Calculated properties

Y11Pt4Al9 (Cmmm) | DFT-r2SCAN | Y 4d PDOS at EF (states/eV/Y atom) 0.56 | Pt 5d PDOS at EF (states/eV/Pt atom) 0.12 | Al 3p PDOS at EF (states/eV/Al atom) 0.28
CaCrIn5 (P4/mmm) | DFT-r2SCAN | Ca 3d PDOS at EF (states/eV/Ca atom) 0.31 | Cr 3d PDOS at EF (states/eV/Cr atom) 0.43 | In 5s PDOS at EF (states/eV/In atom) 0.069 | In 5p PDOS at EF (states/eV/In atom) 0.27
Ba6Bi3O2 (I4/mmm) | r2SCAN+rVV10 | Ba 5d PDOS at EF (states/eV/Ba atom) 0.18 | Bi 6s PDOS at EF (states/eV/Bi atom) 0.003 | Bi 6p PDOS at EF (states/eV/Bi atom) 1.48 | O 2p PDOS at EF (states/eV/O atom) 0.048
ScTi2In (Cmcm) | DFT-r2SCAN | Sc 3d PDOS at EF (states/eV/Sc atom) 0.53 | Ti 3d PDOS at EF (states/eV/Ti atom) 0.57 | In 5s PDOS at EF (states/eV/In atom) 0.004 | In 5p PDOS at EF (states/eV/In atom) 0.12
Ti2Ta2NbB6 (Cmmm) | DFT-r2SCAN | Ti 3d PDOS at EF (states/eV/Ti atom) 0.40 | Ta 5d PDOS at EF (states/eV/Ta atom) 0.32 | Nb 4d PDOS at EF (states/eV/Nb atom) 0.28 | B 2p PDOS at EF (states/eV/B atom) 0.041
MgZn2In (Amm2) | DFT-r2SCAN | Zn 3d PDOS at EF (states/eV/Zn atom) 0.007 | In 5s PDOS at EF (states/eV/In atom) 0.097 | In 5p PDOS at EF (states/eV/In atom) 0.34
Sc3Mg2Ag4 (P-3m1) | DFT-r2SCAN | Sc 3d PDOS at EF (states/eV/Sc atom) 1.55 | Ag 4d PDOS at EF (states/eV/Ag atom) 0.064
NaMn3V4O12 (C2/m) | r2SCAN+U | Mn 3d PDOS at EF (states/eV/Mn atom) 0.027 | V 3d PDOS at EF (states/eV/V atom) 0.35 | O 2p PDOS at EF (states/eV/O atom) 0.043
AgZr6N4 (Cmcm) | DFT-r2SCAN | Ag 4d PDOS at EF (states/eV/Ag atom) 0.094 | Zr 4d PDOS at EF (states/eV/Zr atom) 0.56 | N 2p PDOS at EF (states/eV/N atom) 0.10
Zr6FeAl2H10 (P-62c) | DFT-r2SCAN | Zr 4d PDOS at EF (states/eV/Zr atom) 0.66 | Fe 3d PDOS at EF (states/eV/Fe atom) 0.63 | Al 3p PDOS at EF (states/eV/Al atom) 0.14 | H 1s PDOS at EF (states/eV/H atom) 0.012
Ca3Zn (Pnma) | DFT-r2SCAN | Ca 3d PDOS at EF (states/eV/Ca atom) 0.76 | Zn 3d PDOS at EF (states/eV/Zn atom) 0.004
Sc3AuC (Pm-3m) | DFT-r2SCAN | Sc 3d PDOS at EF (states/eV/Sc atom) 0.62 | Au 5d PDOS at EF (states/eV/Au atom) 0.086 | C 2p PDOS at EF (states/eV/C atom) 0.062
FeIr2Pt (I-4m2) | DFT-r2SCAN | Fe 3d PDOS at EF (states/eV/Fe atom) 0.52 | Ir 5d PDOS at EF (states/eV/Ir atom) 0.71 | Pt 5d PDOS at EF (states/eV/Pt atom) 0.36
Ta3MoSeS7 (R3m) | r2SCAN+rVV10 | Ta 5d PDOS at EF (states/eV/Ta atom) 1.29 | Mo 4d PDOS at EF (states/eV/Mo atom) 0.17 | Se 4p PDOS at EF (states/eV/Se atom) 0.015 | S 3p PDOS at EF (states/eV/S atom) 0.17
MnSnTe2 (R-3m) | r2SCAN+rVV10 | Mn 3d PDOS at EF (states/eV/Mn atom) 0.012 | Sn 5s PDOS at EF (states/eV/Sn atom) 0.007 | Sn 5p PDOS at EF (states/eV/Sn atom) 0.070 | Te 5s PDOS at EF (states/eV/Te atom) 0.003 | Te 5p PDOS at EF (states/eV/Te atom) 0.012
Sc5Rh6Al (Immm) | DFT-r2SCAN | Sc 3d PDOS at EF (states/eV/Sc atom) 0.17 | Rh 4d PDOS at EF (states/eV/Rh atom) 0.14 | Al 3p PDOS at EF (states/eV/Al atom) 0.26
Pd5CuGa6 (Cmmm) | DFT-r2SCAN | Pd 4d PDOS at EF (states/eV/Pd atom) 0.19 | Cu 3d PDOS at EF (states/eV/Cu atom) 0.072 | Ga 4s PDOS at EF (states/eV/Ga atom) 0.075 | Ga 4p PDOS at EF (states/eV/Ga atom) 0.24
Y4PdGa (C2/c) | DFT-r2SCAN | Y 4d PDOS at EF (states/eV/Y atom) 1.03 | Pd 4d PDOS at EF (states/eV/Pd atom) 0.16 | Ga 4s PDOS at EF (states/eV/Ga atom) 0.033 | Ga 4p PDOS at EF (states/eV/Ga atom) 0.41
Sc4Pd2AuZn (R-3m) | DFT-r2SCAN | Sc 3d PDOS at EF (states/eV/Sc atom) 0.76 | Pd 4d PDOS at EF (states/eV/Pd atom) 0.20 | Au 5d PDOS at EF (states/eV/Au atom) 0.11 | Zn 3d PDOS at EF (states/eV/Zn atom) 0.012
ScZrN2 (P4/mmm) | DFT-r2SCAN | Sc 3d PDOS at EF (states/eV/Sc atom) 0.29 | Zr 4d PDOS at EF (states/eV/Zr atom) 0.40 | N 2p PDOS at EF (states/eV/N atom) 0.073
CrHf3S8 (R-3m) | r2SCAN+rVV10 | Cr 3d PDOS at EF (states/eV/Cr atom) 1.01 | Hf 5d PDOS at EF (states/eV/Hf atom) 0.060 | S 3p PDOS at EF (states/eV/S atom) 0.59
NbCuAuZn (P4mm) | DFT-r2SCAN | Nb 4d PDOS at EF (states/eV/Nb atom) 1.51 | Cu 3d PDOS at EF (states/eV/Cu atom) 0.21 | Au 5d PDOS at EF (states/eV/Au atom) 0.15 | Zn 3d PDOS at EF (states/eV/Zn atom) 0.008
BaAu2Zn2 (I4/mmm) | DFT-r2SCAN | Ba 5d PDOS at EF (states/eV/Ba atom) 0.67 | Au 5d PDOS at EF (states/eV/Au atom) 0.054 | Zn 3d PDOS at EF (states/eV/Zn atom) 0.004
SnTaV2O8 (Cmmm) | r2SCAN+U | Sn 5s PDOS at EF (states/eV/Sn atom) 0.010 | Sn 5p PDOS at EF (states/eV/Sn atom) 0.019 | Ta 5d PDOS at EF (states/eV/Ta atom) 0.036 | V 3d PDOS at EF (states/eV/V atom) 0.58 | O 2p PDOS at EF (states/eV/O atom) 0.041
Sc3Ti2TaN6 (C2/m) | DFT-r2SCAN | Sc 3d PDOS at EF (states/eV/Sc atom) 0.25 | Ti 3d PDOS at EF (states/eV/Ti atom) 0.96 | Ta 5d PDOS at EF (states/eV/Ta atom) 0.65 | N 2p PDOS at EF (states/eV/N atom) 0.093
Y6BiAs3S2 (C2/m) | DFT-r2SCAN | Y 4d PDOS at EF (states/eV/Y atom) 0.45 | Bi 6s PDOS at EF (states/eV/Bi atom) 0.003 | Bi 6p PDOS at EF (states/eV/Bi atom) 0.12 | As 4s PDOS at EF (states/eV/As atom) 0.003 | As 4p PDOS at EF (states/eV/As atom) 0.070 | S 3p PDOS at EF (states/eV/S atom) 0.054
MoIr5 (P-62m) | DFT-r2SCAN | Mo 4d PDOS at EF (states/eV/Mo atom) 0.36 | Ir 5d PDOS at EF (states/eV/Ir atom) 0.70
Mg2PdZnGa (P2_1/m) | DFT-r2SCAN | Pd 4d PDOS at EF (states/eV/Pd atom) 0.13 | Zn 3d PDOS at EF (states/eV/Zn atom) 0.005 | Ga 4s PDOS at EF (states/eV/Ga atom) 0.057 | Ga 4p PDOS at EF (states/eV/Ga atom) 0.39
ZrV2 (P63/mmc) | DFT-r2SCAN | Zr 4d PDOS at EF (states/eV/Zr atom) 1.00 | V 3d PDOS at EF (states/eV/V atom) 0.90
Ca2LaIr (Pnma) | DFT-r2SCAN | Ca 3d PDOS at EF (states/eV/Ca atom) 0.33 | La 5d PDOS at EF (states/eV/La atom) 0.95 | La 4f PDOS at EF (states/eV/La atom) 0.040 | Ir 5d PDOS at EF (states/eV/Ir atom) 0.19
Ag7Te3Se (Cm) | r2SCAN+rVV10 | Ag 4d PDOS at EF (states/eV/Ag atom) 0.14 | Te 5s PDOS at EF (states/eV/Te atom) 0.007 | Te 5p PDOS at EF (states/eV/Te atom) 0.87 | Se 4p PDOS at EF (states/eV/Se atom) 0.49
NbPd6Sn (P4/mmm) | DFT-r2SCAN | Nb 4d PDOS at EF (states/eV/Nb atom) 1.40 | Pd 4d PDOS at EF (states/eV/Pd atom) 0.27 | Sn 5s PDOS at EF (states/eV/Sn atom) 0.019 | Sn 5p PDOS at EF (states/eV/Sn atom) 0.76